First-principles data

Formula & Symmetry & Theory & Remark & Result \\
\hline
BeZn4S5 & R3m & hybrid DFT (HSE06) & - & unit cell volume (hexagonal axes) 564.8 Å³; number of formula units Z 3 \\
orthorhombic MgHg3STe3 & Amm2, orthorhombic & DFT-PBEsol & - & volume of the unit cell (16 atoms) 508.0 Å³ \\
tetragonal In2SbTe & P4/mmm, tetragonal & WC & - & cell volume (Z = 1) 112.9 Å³; volume per atom 28.24 Å³ \\
orthorhombic NbV3Mo2Si4 & Amm2, orthorhombic & DFT (r2SCAN) & - & unit cell volume (Z = 2) 278.7 Å³; volume per atom 13.93 Å³ \\
cubic Si7Ge & P-43m, cubic & PET-OMat-S (machine-learned potential) & - & cell volume V 166.1 Å³; number of formula units Z 1 \\
elpasolite Cs2NaInF6 & - & DFT-PBEsol & - & volume of the unit cell 700.4 Å³; number of formula units Z 4 \\
orthorhombic Ge2CO6 & C222, orthorhombic & MACE-MPA-0 (machine-learned potential) & - & cell volume V 240.9 Å³; number of formula units Z 2 \\
CaCo2SiP & I4mm & rSCAN & - & cell volume V (Z = 2) 141.3 Å³ \\
tetragonal Cu2SiO5 & P4/nmm, tetragonal & DFT (r2SCAN) & - & conventional cell volume 175.4 Å³; number of atoms in the cell 16 \\
TlAsSe2 & P21/c & r²SCAN+D4 & - & volume of the conventional unit cell (64 atoms) 1822 Å³ \\
orthorhombic Cu2TiTe3 & Imm2, orthorhombic & SevenNet-0 (machine-learned potential) & - & cell volume V 334.0 Å³; number of atoms in the cell 12 \\
tetragonal HfTiO4 & P-421m, tetragonal & DFT (r2SCAN) & - & unit cell volume 137.6 Å³; number of atoms in the cell 12 \\
hexagonal MoPBr & P63mc, hexagonal & DFT (LDA) & - & volume of the conventional unit cell (6 atoms) 106.9 Å³ \\
orthorhombic Cd3SeTe2 & Immm, orthorhombic & AM05 & - & volume of the conventional unit cell (Z = 2) 311.9 Å³ \\
Au3Hg & Pmma & DFT (r2SCAN) & - & unit cell volume 323.0 Å³; number of atoms in the cell 16 \\
tetragonal Y3Cd2Ag & P4/mmm, tetragonal & DFT (LDA) & - & unit cell volume (Z = 1) 138.1 Å³ \\
monoclinic YTa3N6 & P21/m, monoclinic & r²SCAN+rVV10 & - & conventional cell volume (20 atoms) 225.4 Å³; volume per atom 11.27 Å³ \\
monoclinic K2HSBr & P21/m, monoclinic & DFT (LDA) & - & conventional cell volume 252.5 Å³; number of formula units Z 2 \\
trigonal Ni2In2Bi & P3m1, trigonal & DFT (r2SCAN) & - & volume of the conventional unit cell (10 atoms) 195.0 Å³ \\
TiPd2 & I4/mmm & DFT (r2SCAN) & - & unit-cell volume 91.38 Å³; number of formula units Z 2; volume per atom 15.23 Å³ \\
hexagonal Al3GaN4 & P63mc, hexagonal & PET-MAD-S 1.6+D3(BJ) (machine-learned potential) & - & volume of the conventional unit cell 168.9 Å³; number of formula units Z 2 \\
monoclinic In2GaAlS6 & Cm, monoclinic & MACE-MPA-0 (machine-learned potential) & - & unit cell volume 434.1 Å³; number of formula units Z 2 \\
Ca2AgSb & Fm-3m & DFT (LDA) & - & unit-cell volume (Z = 4) 390.8 Å³ \\
Ni5AlSe & P4/mmm & DFT (r2SCAN) & - & cell volume V (Z = 1) 84.28 Å³ \\
rhombohedral La2NiTiO6 & R-3, rhombohedral & DFT (r2SCAN) & not the ground state & volume of the conventional unit cell (hexagonal axes, 30 atoms) 360.9 Å³ \\
cubic TiW3 & Fm-3m, cubic & DFT-PBE & - & unit cell volume 255.8 Å³; number of atoms in the cell 16; volume per atom 15.99 Å³ \\
rhombohedral GaScO3 & R3m, rhombohedral & MACE-MPA-0 (machine-learned potential) & - & unit-cell volume (hexagonal axes) 179.4 Å³; number of formula units Z 3; volume per atom 11.96 Å³ \\
trigonal Bi2Fe2O5 & P-3, trigonal & r²SCAN+U+rVV10 & - & unit cell volume (54 atoms) 751.7 Å³ \\
tetragonal Mo3Pd2 & I4/mmm, tetragonal & PBEsol+SOC & - & unit cell volume (Z = 2) 148.6 Å³; volume per atom 14.86 Å³ \\
tetragonal Lu2BiO2 & I4/mmm, tetragonal & DFT (r2SCAN) & - & volume of the unit cell 190.0 Å³; number of atoms in the cell 10 \\
rhombohedral Ca2Hf2N3 & R-3m, rhombohedral & optB86b-vdW & - & volume of the conventional unit cell (hexagonal axes, 21 atoms) 317.5 Å³ \\
Na3Te & Pm-3m & DFT-PBE & - & cell volume (4 atoms) 115.0 Å³ \\